Simulation summary

trigonal MgHfFe$_3$Ge (space group P-3m1); r2SCAN meta-GGA; volume of the conventional unit cell (12 atoms) 175.9 Å³; volume per atom 14.66 Å³
orthorhombic Pb$_2$OFBr (space group Cmme); HSE06 hybrid DFT; volume of the conventional unit cell (20 atoms) 449.5 Å³; volume per atom 22.48 Å³
cubic Pt (space group Fm-3m); r2SCAN meta-GGA; volume of the conventional unit cell (4 atoms) 61.12 Å³; volume per atom 15.28 Å³
cubic TlMnCl$_3$; BEEF-vdW; volume of the conventional unit cell 133.9 Å³; number of atoms in the cell 5
rhombohedral ZnHgS$_2$ (space group R-3m); MACE-MPA-0 (machine-learned potential); volume of the conventional unit cell (hexagonal axes) 231.7 Å³; number of formula units Z 3
VPd2Cu (space group Fmmm); DFT (PBEsol) (remark: doubtful: it relaxed to a cell whose proportions differ from the given one's by over 8%); volume of the conventional unit cell (16 atoms) 214.7 Å³
rhombohedral Cd$_2$SSe (space group R3m); SCAN; volume of the conventional unit cell (hexagonal axes) 322.4 Å³; number of formula units Z 3
ScTaMo4 (space group F-43m); PET-OMat-S (machine-learned potential); volume of the conventional unit cell (24 atoms) 422.5 Å³; volume per atom 17.60 Å³
orthorhombic Ti$_3$Hf$_2$Zr$_3$Si$_8$ (space group Pmm2); DFT (PBE); volume of the conventional unit cell 270.4 Å³; number of formula units Z 1
Na2Li4AcScP4 (space group C2/m); HSE06 hybrid DFT; volume of the conventional unit cell 438.0 Å³; number of atoms in the cell 24
tetragonal PbMgGa$_2$N$_4$ (space group I-42m); r2SCANh; volume of the conventional unit cell (16 atoms) 207.4 Å³
Zr2TiS3Se3 (space group R3); PET-OMAD-S+D3(BJ) (machine-learned potential); volume of the conventional unit cell (hexagonal axes, 27 atoms) 549.6 Å³; volume per atom 20.36 Å³
tetragonal Cs$_2$TlMnF$_6$ (space group I4/mmm); r2SCAN meta-GGA; volume of the conventional unit cell (20 atoms) 390.0 Å³
rhombohedral Zn$_2$TiGeO$_6$ (space group R3); MACE-MPA-0+D3(BJ) (machine-learned potential); volume of the conventional unit cell (hexagonal axes, Z = 3) 309.0 Å³
GeSiO4 (space group P-421m); DFT (PBEsol); volume of the conventional unit cell 104.4 Å³; number of formula units Z 2
In2(CH3)4(B12H12) (space group P-1); r2SCAN+rVV10; volume of the conventional unit cell (42 atoms) 368.3 Å³; volume per atom 8.770 Å³
orthorhombic TiSi (space group Cmmm); DFT (PBEsol); volume of the conventional unit cell (4 atoms) 56.70 Å³; volume per atom 14.17 Å³
hexagonal In (space group P6$_3$/mmc); DFT (PBEsol); volume of the conventional unit cell 101.1 Å³; number of atoms in the cell 4; volume per atom 25.27 Å³
Si2Ge3C (space group P3m1); HSE06 hybrid DFT; volume of the conventional unit cell 108.1 Å³; number of atoms in the cell 6
Mo2WCo5Ni4 (space group Pmm2); SevenNet-l3i5 (machine-learned potential); volume of the conventional unit cell 141.0 Å³; number of atoms in the cell 12
cubic Hg$_3$CdF$_8$ (space group Pm-3m); r2SCAN meta-GGA; volume of the conventional unit cell 167.2 Å³; number of formula units Z 1; volume per atom 13.93 Å³
trigonal Cs$_2$Ag$_3$Cl (space group P-3m1); vdW-DF-cx; volume of the conventional unit cell (Z = 1) 205.9 Å³
tetragonal MgHgSn$_2$P$_4$ (space group I-4); DFT-LDA; volume of the conventional unit cell 388.1 Å³; number of atoms in the cell 16
Cs2KRbS6 (space group Cm); HSE06 hybrid DFT; volume of the conventional unit cell 655.1 Å³; number of formula units Z 2
brownmillerite-type Sr$_2$Co$_2$O$_5$ (space group Ima2); BEEF-vdW; volume of the conventional unit cell (Z = 4) 489.2 Å³
hexagonal MnCoGe (space group P-62m); r2SCAN meta-GGA; volume of the conventional unit cell 118.2 Å³; number of atoms in the cell 9
orthorhombic Sr$_3$SnSe$_2$S$_2$ (space group Fmm2); HSE06 hybrid DFT; volume of the conventional unit cell 920.0 Å³; number of atoms in the cell 32
tetragonal MnFeAgAl$_3$ (space group I4/mmm); DFT (PBEsol); volume of the conventional unit cell 318.3 Å³; number of formula units Z 4
orthorhombic BaCa$_2$RhO$_5$ (space group Immm); r2SCAN meta-GGA; volume of the conventional unit cell 247.9 Å³; number of formula units Z 2
triclinic Co$_5$Fe$_3$(PO$_4$)$_6$ (space group P-1); r2SCAN+U; volume of the conventional unit cell 409.6 Å³; number of formula units Z 1
orthorhombic MgS$_2$ (space group Pnnm); r2SCAN+D3(BJ)-ATM; volume of the conventional unit cell 114.9 Å³; number of atoms in the cell 6
tetragonal YGaN$_2$ (space group P-4m2); DFT (PBEsol); volume of the conventional unit cell (Z = 1) 57.82 Å³